EuSO4 [Pnma] by r2SCAN -> magnetic moment per formula unit 7.00 μB
lanthanum tin sulfide (La₃SnS₆) [Cm, No. 8] by r²SCAN+rVV10 -> magnetic moment per formula unit 0.00 μB
Ti2NbWO8 [P2/m] by r²SCAN+U -> magnetic moment per formula unit 0.00 μB
La2MgGa2 [P4/mbm] by PBEsol -> magnetic moment per formula unit 0.00 μB
niobium indium antimonide (Nb₈InSb) [P4/mmm, No. 123] by r2SCAN -> magnetic moment per formula unit 0.00 μB
molybdenum nickel silicide (MoNiSi) [P6̄2m, No. 189] by r2SCAN -> magnetic moment per formula unit 0.00 μB
strontium fluoride (SrF₂) [P4/nmm, No. 129] by PBE0 -> magnetic moment per formula unit 0.00 μB
TaLi₂CsSi₄O₁₂ [C2, No. 5] by r2SCAN -> magnetic moment per formula unit 0.00 μB
manganese zinc telluride (MnZnTe₂) [Pnnm, No. 58] by LDA (remark: another spin order may be lower) -> magnetic moment per formula unit 2.78 μB
CuPd2Cl6 [C2/m] by r²SCAN+rVV10 -> magnetic moment per formula unit 0.00 μB
Zr₈O₃N [C2/m, No. 12] by r2SCAN -> magnetic moment per formula unit 0.00 μB
CuSi₂N₃ [Cmc2₁, No. 36] by r2SCAN -> magnetic moment per formula unit 0.00 μB
BrCl [Cmcm, No. 63] by r²SCAN+rVV10 -> magnetic moment per formula unit 0.00 μB
mercury titanium oxide (Hg₃Ti₂O₇) [Cmc2₁, No. 36] by r²SCAN+rVV10 -> magnetic moment per formula unit 0.00 μB
yttrium magnesium boride (YMgB₄) [Cmmm, No. 65] by r2SCAN -> magnetic moment per formula unit 0.00 μB
gallium vanadium oxide (GaV₃O₈) [Cm, No. 8] by r²SCAN+U (remark: the magnetic order is undecided) -> magnetic moment per formula unit 2.00 μB
bismuth selenide (Bi₂Se₃) [P2₁/m, No. 11] by r²SCAN+rVV10 -> magnetic moment per formula unit 0.00 μB
Sr4FePtO8 [Cmmm] by HSE06 -> magnetic moment per formula unit 0.00 μB
cadmium vanadium oxide (CdV₂O₄) [I4₁/a, No. 88] by r²SCAN+U -> magnetic moment per formula unit 0.00 μB
Ga₇BiAg₁₆B₈S₃₂ [I4̄, No. 82] by r²SCANh -> magnetic moment per formula unit 0.00 μB
sodium aluminum arsenide (Na₃AlAs₂) [Ibam, No. 72] by SCAN -> magnetic moment per formula unit 0.00 μB
Tl2Ag2TiTe4 [P42/mcm] by r2SCAN -> magnetic moment per formula unit 0.00 μB
VBr3 [C2/c] by HSE06 -> magnetic moment per formula unit 0.00 μB
Ti-Rh-Cu compound Ti₅Rh₄Cu [P4/mmm, No. 123] by r2SCAN -> magnetic moment per formula unit 0.00 μB